## LaO(NO<sub>3</sub>) in Pmmn, orthorhombic
DFT-r2SCAN results
unit cell volume: 154.9 Å³
number of atoms in the cell: 12

## Pd<sub>2</sub>Ni<sub>5</sub> in Immm, orthorhombic
MACE-MPA-0 (machine-learned potential) results
unit cell volume (14 atoms): 172.0 Å³

## AlBNAs in P-6m2, hexagonal
r²SCAN+D3(BJ) results
unit cell volume (Z = 1): 67.17 Å³

## NiAgZnBi<sub>2</sub> in P1, triclinic
r²SCAN+rVV10 results
unit cell volume (80 atoms): 1809 Å³

## LaCo2B2 in I4/mmm
DFT (LDA) results
unit cell volume: 126.4 Å³
number of atoms in the cell: 10

## La4Hf2TiO12 in R-3
DFT-HSE06 results
unit cell volume (hexagonal axes): 743.1 Å³
number of formula units Z: 3

## Al<sub>3</sub>SbTe<sub>3</sub> in C222<sub>1</sub>, orthorhombic
r²SCAN+rVV10 results
unit cell volume: 868.0 Å³
number of atoms in the cell: 28
volume per atom: 31.00 Å³

## MgHgSnPbP<sub>4</sub> in I-4, tetragonal
DFT-PBEsol results
unit cell volume: 409.7 Å³
number of formula units Z: 2

## Sr<sub>6</sub>ZrO<sub>8</sub> in Fm-3m, cubic
rigid-ion Morse (force field) results
unit cell volume: 1063 Å³
number of atoms in the cell: 60

## ScCo<sub>2</sub>Ga<sub>3</sub> in P6/mmm, hexagonal
DFT-r2SCAN results
unit cell volume: 87.54 Å³
number of atoms in the cell: 6

## ScTa<sub>3</sub> in C2/m, monoclinic
DFT-r2SCAN results
unit cell volume (160 atoms): 3160 Å³
volume per atom: 19.75 Å³

## BaHgGe2O6 in P1
DFT-r2SCAN results
unit cell volume (30 atoms): 454.5 Å³